First-principles data

## CsCl-type TiTc(100)/defect chalcopyrite ZnAl₂Te₄(100) junction
r²SCAN+rVV10 results
remark: this method failed a lab check: work of separation
work of separation (WoS): 2.51 J/m2

## Immm Ti3B4(001) on Fm-3m Cu(111), fit 2
r²SCAN+rVV10 results
work of separation (WoS): 3.24 J/m2
shortest interatomic distance across the interface: 2.47 Å
contact potential difference V_CPD: -0.921 eV

## Im-3m Li(110) on Pm-3m TbHg(110)
r²SCAN+rVV10 results
work of separation (WoS): 1.40 J/m2
shortest interatomic distance across the interface: 2.73 Å
contact potential difference V_CPD: -0.456 eV

## orthorhombic TiGe₂(111)/orthorhombic NiSi(011) junction
r²SCAN+rVV10 results
work of separation (WoS): 2.40 J/m2
shortest interatomic distance across the interface: 2.27 Å
contact potential difference V_CPD: -0.308 eV

## polar orthorhombic hafnia-type ZrO₂(110)/Ga(010) interface
r²SCAN+rVV10 results
remark: this method failed a lab check: a work of adhesion's change between two substrates
interfacial cleavage energy: 0.98 J/m2
work of adhesion Wad (at most 2γ_metal): 0.98 J/m2
contact angle: 105 degrees

## P-4m2 InGaSb2(001) [zincblende (100)] on I4/mmm K2HgO2(001)
r²SCAN+rVV10 results
work of separation (WoS): 0.51 J/m2
shortest interatomic distance across the interface: 2.19 Å
dipole potential step across the interface: 3.04 eV

## cubic ZrIr₃(111)/hcp Er(0001) junction
r²SCAN+rVV10 results
work of separation (WoS): 4.33 J/m2
shortest interatomic distance across the interface: 2.59 Å
contact potential difference V_CPD: 1.49 eV

## cubic Li₂S(110)/cubic GaAs(110) junction
r²SCAN+rVV10 results
work of separation (WoS): 1.12 J/m2
shortest interatomic distance across the interface: 2.46 Å
dipole potential step across the interface: -1.35 eV

## orthorhombic ScSi(010)/orthorhombic Zr₂Se(100) junction
r²SCAN+rVV10 results
work of separation (WoS): 1.66 J/m2
shortest interatomic distance across the interface: 2.43 Å
contact potential difference V_CPD: -1.28 eV

## baddeleyite-type ZrO₂(001)/Rh(001) interface
r²SCAN+rVV10 results
remark: this method failed a lab check: a work of adhesion's change between two substrates
interfacial cleavage energy: 1.78 J/m2
work of adhesion Wad (at most 2γ_metal): 1.78 J/m2
contact angle: 115 degrees

## ZrGeTe₄ (2L)
r²SCAN+rVV10 results
remark: this method failed a lab check: work of separation
reversible work of separation per unit interface area: 0.356 J/m2

## cubic CsHgF₃(110)/SnSe(100) [Pnma] junction
r²SCAN+rVV10 results
work of separation (WoS): 0.589 J/m2
shortest interatomic distance across the interface: 2.20 Å
dipole potential step across the interface: 0.842 eV

## tetragonal ZnSnP₂(110)/half-Heusler DyNiSb(110) junction
r²SCAN+rVV10 results
work of separation (WoS): 1.68 J/m2
shortest interatomic distance across the interface: 2.24 Å
dipole potential step across the interface: 1.19 eV

## antifluorite Rh₂P(111)/orthorhombic Ag₂GeS₃(010) junction
r²SCAN+rVV10 results
remark: this method failed a lab check: work of separation
work of separation (WoS): 1.45 J/m2

## Fm-3m VH2(111) on Pm-3m BaNbO3(111)
r²SCAN+rVV10 results
work of separation (WoS): 2.83 J/m2
shortest interatomic distance across the interface: 2.08 Å
contact potential difference V_CPD: 0.47 eV

## cubic CoAl(110)/orthorhombic NiSi(001) junction
r²SCAN+rVV10 results
work of separation (WoS): 3.54 J/m2
shortest interatomic distance across the interface: 2.23 Å
contact potential difference V_CPD: 0.412 eV

## body-centered cubic Mo(111)/cubic BaF₂(111) junction
r²SCAN+rVV10 results
remark: this method failed a lab check: work of separation
work of separation (WoS): 1.33 J/m2

## α-Tl(101̄1)/monoclinic HfO₂(111̄) junction
r²SCAN+rVV10 results
remark: this method failed a lab check: work of separation
work of separation (WoS): 0.53 J/m2

## tetragonal ZrAl₃(001)/cubic FeNi₃(100) junction
r²SCAN+rVV10 results
work of separation (WoS): 4.71 J/m2
shortest interatomic distance across the interface: 2.33 Å
contact potential difference V_CPD: -0.62 eV

## tetragonal NbP(101)/γ-Mg₂GeO₄(110) junction
r²SCAN+rVV10 results
remark: this method failed a lab check: work of separation
work of separation (WoS): 2.11 J/m2

## hexagonal WSe₂(0001)/trigonal Hf₂N₂S(0001) junction
r²SCAN+rVV10 results
work of separation (WoS): 0.377 J/m2
shortest interatomic distance across the interface: 3.23 Å
dipole potential step across the interface: -0.159 eV

## rhombohedral NaBiO₃(0001)/orthorhombic AlInN₂(010) [wurtzite (10-10)] junction
r²SCAN+rVV10 results
work of separation (WoS): 0.929 J/m2
shortest interatomic distance across the interface: 2.14 Å
dipole potential step across the interface: -1.47 eV

## hexagonal BN(0001)/orthorhombic YF₃(010) junction
r²SCAN+rVV10 results
work of separation (WoS): 0.27 J/m2
shortest interatomic distance across the interface: 2.87 Å
dipole potential step across the interface: -0.14 eV

## P-4m2 HgCdTe2(100) [zincblende (110)] on F-43m ZnS(110)
r²SCAN+rVV10 results
work of separation (WoS): 0.274 J/m2
shortest interatomic distance across the interface: 2.65 Å
dipole potential step across the interface: -0.413 eV

## hexagonal Tb(0001)/body-centered cubic Mo(110) junction
r²SCAN+rVV10 results
work of separation (WoS): 3.53 J/m2
shortest interatomic distance across the interface: 2.77 Å
contact potential difference V_CPD: -1.32 eV

## tetragonal ZrAl₃(001)/hexagonal InN(101̄0) junction
r²SCAN+rVV10 results
remark: this method failed a lab check: work of separation
work of separation (WoS): 2.46 J/m2

## cubic CdSe(110)/cubic CdF₂(110) junction
r²SCAN+rVV10 results
work of separation (WoS): 0.57 J/m2
shortest interatomic distance across the interface: 2.20 Å
dipole potential step across the interface: 0.82 eV

## hexagonal Ti₂AlC(0001)/tetragonal Nb₄O₅(101) junction
r²SCAN+rVV10 results
work of separation (WoS): 3.31 J/m2
shortest interatomic distance across the interface: 1.98 Å
contact potential difference V_CPD: 1.51 eV

## hexagonal CrSb(0001)/orthorhombic Ag₂BaSnSe₄(010) junction
r²SCAN+rVV10 results
remark: this method failed a lab check: work of separation
work of separation (WoS): 1.65 J/m2

## cubic NaCl(110)/orthorhombic ZnGeN₂(010) junction
r²SCAN+rVV10 results
work of separation (WoS): 0.544 J/m2
shortest interatomic distance across the interface: 2.30 Å
dipole potential step across the interface: -1.57 eV

## hexagonal CdSe(112̄0)/tetragonal PtS(112) junction
r²SCAN+rVV10 results
work of separation (WoS): 0.862 J/m2
shortest interatomic distance across the interface: 2.45 Å
dipole potential step across the interface: -0.222 eV

## rhombohedral InSe(0001)/orthorhombic KCuO₂(010) junction
r²SCAN+rVV10 results
work of separation (WoS): 0.16 J/m2
shortest interatomic distance across the interface: 3.27 Å
dipole potential step across the interface: 1.08 eV